Simulation summary

r²SCAN gives Au2 Y6 Zn1 (Immm, no. 71) a hyperbolic spectral bandwidth Δ(ħω) of 0.00 eV and an absorptive part ε2 of the interband dielectric function averaged from 800 to 2500 nm of 40.

r²SCAN gives Ga3 Y4 Zn1 (P4/mmm, no. 123) a hyperbolic spectral bandwidth Δ(ħω) of 0.00 eV and an absorptive part ε2 of the interband dielectric function averaged from 800 to 2500 nm of 21.

r²SCAN predicts that Ni2 Y3 (R-3, no. 148) has a hyperbolic spectral bandwidth Δ(ħω) of 0.00 eV and an absorptive part ε2 of the interband dielectric function averaged from 800 to 2500 nm of 41.

r²SCAN gives Rh3Al4 (R-3m) a hyperbolic spectral bandwidth Δ(ħω) of 0.00 eV and an absorptive part ε2 of the interband dielectric function averaged from 800 to 2500 nm of 25.